First-principles data

Q: What does r²SCAN+rVV10 give for Zn2RuCl8 (space group P-1)?
A: The minimum ruthenium–chlorine bond distance d_min is 2.31 Å and the minimum zinc–chlorine bond distance d_min is 2.31 Å.

Task: estimate the DFT-r2SCAN result for Mg3Ni2AuIn3 (space group P-62m).
Answer: minimum magnesium–gold bond distance d_min 2.69 Å, minimum magnesium–nickel bond distance d_min 2.72 Å and minimum nickel–indium bond distance d_min 2.84 Å

Task: estimate the DFT-r2SCAN result for ScNi4Cu2 (space group I4/mmm).
Answer: Ni–Ni nearest-neighbor distance 2.35 Å, Cu–Cu nearest-neighbor distance 2.36 Å and minimum scandium–nickel bond distance d_min 2.59 Å

Task: estimate the r²SCAN+rVV10 result for Rb3Tm3ThTe8 (space group R-3m).
Answer: minimum thulium–tellurium bond distance d_min 3.05 Å, minimum thorium–tellurium bond distance d_min 3.14 Å and minimum rubidium–tellurium bond distance d_min 3.62 Å

Task: estimate the DFT-r2SCAN result for Ba6RhAgAu2 (space group R3).
Answer: minimum barium–rhodium bond distance d_min 3.07 Å, minimum barium–gold bond distance d_min 3.28 Å and minimum barium–silver bond distance d_min 3.41 Å

Task: estimate the DFT-r2SCAN result for Mg3AgIn12 (space group P4/mmm).
Answer: minimum silver–indium bond distance d_min 3.19 Å, In–In nearest-neighbor distance 3.19 Å and minimum magnesium–indium bond distance d_min 3.24 Å

Q: What does r²SCAN+rVV10 give for Cd(PF6)Cl (space group P1)?
A: The minimum phosphorus–fluorine bond distance d_min is 1.57 Å, the minimum cadmium–fluorine bond distance d_min is 2.35 Å and the minimum cadmium–chlorine bond distance d_min is 2.45 Å.

Task: estimate the DFT-r2SCAN result for Ti2TaPt9 (space group P4/mmm).
Answer: minimum titanium–platinum bond distance d_min 2.75 Å, Pt–Pt nearest-neighbor distance 2.78 Å and minimum tantalum–platinum bond distance d_min 2.79 Å

Task: estimate the DFT-r2SCAN result for Rb3BeF5 (space group I4/mcm).
Answer: minimum beryllium–fluorine bond distance d_min 1.56 Å and minimum rubidium–fluorine bond distance d_min 2.74 Å

Q: What does r²SCAN+U give for CaV4O8 (space group C2/m)?
A: The minimum vanadium–oxygen bond distance d_min is 1.77 Å and the minimum calcium–oxygen bond distance d_min is 2.38 Å.

Q: What does DFT-r2SCAN give for Fe2Pt8Al (space group C2/m)?
A: The minimum iron–platinum bond distance d_min is 2.63 Å and the minimum platinum–aluminum bond distance d_min is 2.66 Å.

Task: estimate the DFT-r2SCAN result for Sc2Ni5GaB2 (space group P4/mbm).
Answer: minimum nickel–boron bond distance d_min 2.09 Å, minimum scandium–boron bond distance d_min 2.51 Å and minimum nickel–gallium bond distance d_min 2.55 Å

Task: estimate the r²SCAN+U+rVV10 result for CuNpCl6 (space group C2/m).
Answer: minimum copper–chlorine bond distance d_min 2.33 Å and minimum neptunium–chlorine bond distance d_min 2.53 Å

Task: estimate the DFT-r2SCAN result for Ag4(SO4)Te (space group P2_13).
Answer: minimum sulfur–oxygen bond distance d_min 1.47 Å, minimum silver–oxygen bond distance d_min 2.39 Å and minimum silver–tellurium bond distance d_min 2.78 Å

Task: estimate the DFT-r2SCAN result for Zr3ZnN (space group Cmcm).
Answer: minimum zirconium–nitrogen bond distance d_min 2.26 Å and minimum zirconium–zinc bond distance d_min 2.79 Å

Task: estimate the r²SCAN+rVV10 result for CeZrSe4 (space group C2/m).
Answer: minimum zirconium–selenium bond distance d_min 2.68 Å and minimum cerium–selenium bond distance d_min 2.84 Å

Task: estimate the r²SCAN+rVV10 result for C10H8I3InO2 (space group P-1).
Answer: minimum hydrogen–carbon bond distance d_min 1.08 Å, minimum carbon–oxygen bond distance d_min 1.29 Å, C–C nearest-neighbor distance 1.34 Å, minimum indium–carbon bond distance d_min 2.18 Å and minimum indium–iodine bond distance d_min 2.71 Å

Task: estimate the r²SCAN+U result for Na5Cu3HAs4O16 (space group P-1).
Answer: minimum hydrogen–oxygen bond distance d_min 1.20 Å, minimum arsenic–oxygen bond distance d_min 1.66 Å, minimum copper–oxygen bond distance d_min 1.94 Å and minimum sodium–oxygen bond distance d_min 2.31 Å

Task: estimate the DFT-r2SCAN result for La2AgAl4Si3 (space group P-4m2).
Answer: minimum aluminum–silicon bond distance d_min 2.55 Å, minimum silver–aluminum bond distance d_min 2.58 Å and minimum lanthanum–aluminum bond distance d_min 3.28 Å

Task: estimate the r²SCAN+rVV10 result for Y4PS (space group C2/m).
Answer: minimum yttrium–phosphorus bond distance d_min 2.73 Å and minimum yttrium–sulfur bond distance d_min 2.75 Å

Task: estimate the DFT-r2SCAN result for Eu3GdAl8 (space group R3m).
Answer: Al–Al nearest-neighbor distance 2.80 Å, minimum europium–aluminum bond distance d_min 3.28 Å and minimum gadolinium–aluminum bond distance d_min 3.28 Å

Task: estimate the DFT-r2SCAN result for Ba2Zn2Al (space group C2/m).
Answer: minimum zinc–aluminum bond distance d_min 2.61 Å and minimum barium–zinc bond distance d_min 3.39 Å

Task: estimate the r²SCAN+rVV10 result for La4Sb3Te (space group P2/c).
Answer: minimum lanthanum–antimony bond distance d_min 3.21 Å and minimum lanthanum–tellurium bond distance d_min 3.29 Å

Q: What does DFT-r2SCAN give for CaPd8Al4 (space group I4/mmm)?
A: The minimum palladium–aluminum bond distance d_min is 2.57 Å and the minimum calcium–palladium bond distance d_min is 2.96 Å.